Calculated properties

r2SCAN meta-GGA predicts that Rh2WZn2 (Cmmm, no. 65) has an average Bader charge of W of 0.83 e, an average Bader charge of Rh of -0.63 e and an average Bader charge of Zn of 0.22 e.

r2SCAN meta-GGA gives CoNi7 (P-6m2, no. 187) a μ0M of 0.98 T and a spin polarization at the Fermi level of -81 %.

r2SCAN meta-GGA gives H2K2SSe (Pm, no. 6) a distance to the convex hull of 3 meV/atom, a cohesive energy (E_coh) of 2.84 eV atom⁻¹ and a density ρ of 2.16 g/cm3.

DFT (PBEsol) gives As4FeMn (P2/m, no. 10) a magnetization M of 0.17 Bohr magnetons per atom.

r2SCAN+rVV10 with HSE06 band edges predicts that the oxygen vacancy (VO) in O8PbSe2Tl2 (R-3m, no. 166) (6c site at fractional coordinates (0, 0, 0.32), chemical potentials from the compound's predicted decomposition products) (remark: further charges may be stable; The perfect crystal gains by a distortion that a defect or a carrier set off in another calculation, so it is probably unstable at 0 K, and these numbers are for the undistorted form) has an E_form at the VBM (q = +2) of -1.91 eV, an E_form at the VBM (q = +1) of -0.33 eV and an E_form at the VBM (q = 0) of -0.05 eV.

r2SCAN+rVV10 predicts that PS2ScSe2 (P-1, no. 2) has a me* (22° from [100]) of 0.73 m0, an electron effective mass m* along a direction tilted 21° from the reciprocal axis b* of 0.99 m0 and an electron mass 18° off the ab-plane normal of 2.9 m0.

HSE06 hybrid DFT predicts that Ti2WAl3 (R-3m) has a volume per atom of 16.1 Å^3/atom.

r2SCAN+rVV10 gives NaTlTe2 (P-6m2) an abs. cross section per particle volume (small sphere in water, 400–700 nm) of 10 μm²/μm³ and an abs. cross section per particle volume (small sphere in water, 700–1350 nm) of 4.9 μm²/μm³.